Calculated properties

Cl$_6$CsPb$_2$Rb (P4/mmm, No. 123) was studied in PET-OMAD-S+D3(BJ) (machine-learned potential), where its volume of the unit cell (10 atoms) equals 341.3 Å³ and its volume per atom equals 34.13 Å³.

Within HSE06 hybrid DFT, BaO$_3$Zn$_2$ (Immm, No. 71) is found to have a conventional cell volume (Z = 2) of 159.7 Å³ and a volume per atom of 13.31 Å³.